{"formula": "hexagonal Nb2Cr3Ru", "sg": "P63/mmc, hexagonal", "xc": "r2SCAN", "states at the Fermi level per eV per atom of its element (Nb 4d)": 0.94, "states at the Fermi level per eV per atom of its element (Cr 3d)": 0.94, "states at the Fermi level per eV per atom of its element (Ru 4d)": 0.78}
{"formula": "tetragonal CaPd2Zn4", "sg": "P42/mnm, tetragonal", "xc": "r2SCAN", "states at the Fermi level per eV per atom of its element (Ca 3d)": 0.29, "states at the Fermi level per eV per atom of its element (Pd 4d)": 0.13, "states at the Fermi level per eV per atom of its element (Zn 3d)": 0.007}
{"formula": "trigonal Sc3N2", "sg": "P-3m1, trigonal", "xc": "r2SCAN", "states at the Fermi level per eV per atom of its element (Sc 3d)": 0.50, "states at the Fermi level per eV per atom of its element (N 2p)": 0.026}
{"formula": "tetragonal Mg2SnBi", "sg": "P4/mmm, tetragonal", "xc": "r²SCAN+rVV10", "states at the Fermi level per eV per atom of its element (Sn 5s)": 0.053, "states at the Fermi level per eV per atom of its element (Sn 5p)": 0.58, "states at the Fermi level per eV per atom of its element (Bi 6s)": 0.032, "states at the Fermi level per eV per atom of its element (Bi 6p)": 0.34}
{"formula": "cubic Pd7Te", "sg": "Fm-3m, cubic", "xc": "r2SCAN", "states at the Fermi level per eV per atom of its element (Pd 4d)": 1.34, "states at the Fermi level per eV per atom of its element (Te 5s)": 0.041, "states at the Fermi level per eV per atom of its element (Te 5p)": 0.63}
{"formula": "monoclinic Sc6ON2", "sg": "C2/m, monoclinic", "xc": "r2SCAN", "states at the Fermi level per eV per atom of its element (Sc 3d)": 0.77, "states at the Fermi level per eV per atom of its element (O 2p)": 0.021, "states at the Fermi level per eV per atom of its element (N 2p)": 0.029}
{"formula": "orthorhombic Y2Rh2Cu", "sg": "Immm, orthorhombic", "xc": "r2SCAN", "states at the Fermi level per eV per atom of its element (Y 4d)": 0.52, "states at the Fermi level per eV per atom of its element (Rh 4d)": 0.35, "states at the Fermi level per eV per atom of its element (Cu 3d)": 0.17}
{"formula": "Y4SnBi2", "sg": "I-42d", "xc": "r²SCAN+rVV10", "states at the Fermi level per eV per atom of its element (Y 4d)": 0.57, "states at the Fermi level per eV per atom of its element (Sn 5s)": 0.006, "states at the Fermi level per eV per atom of its element (Sn 5p)": 0.091, "states at the Fermi level per eV per atom of its element (Bi 6s)": 0.009, "states at the Fermi level per eV per atom of its element (Bi 6p)": 0.078}
{"formula": "Ru2Pt", "sg": "P-3m1", "xc": "r2SCAN", "states at the Fermi level per eV per atom of its element (Ru 4d)": 1.02, "states at the Fermi level per eV per atom of its element (Pt 5d)": 0.66}
{"formula": "Sc5Rh4Ir", "sg": "P4/mmm", "xc": "r2SCAN", "states at the Fermi level per eV per atom of its element (Sc 3d)": 0.18, "states at the Fermi level per eV per atom of its element (Rh 4d)": 0.22, "states at the Fermi level per eV per atom of its element (Ir 5d)": 0.24}
{"formula": "monoclinic LaCF", "sg": "C2/m, monoclinic", "xc": "r2SCAN", "states at the Fermi level per eV per atom of its element (La 5d)": 0.40, "states at the Fermi level per eV per atom of its element (La 4f)": 0.11, "states at the Fermi level per eV per atom of its element (C 2p)": 0.23, "states at the Fermi level per eV per atom of its element (F 2p)": 0.018}
{"formula": "hexagonal SrLa2Zn6", "sg": "P6/mmm, hexagonal", "xc": "r2SCAN", "states at the Fermi level per eV per atom of its element (Sr 4d)": 0.89, "states at the Fermi level per eV per atom of its element (La 5d)": 1.56, "states at the Fermi level per eV per atom of its element (La 4f)": 0.16, "states at the Fermi level per eV per atom of its element (Zn 3d)": 0.009}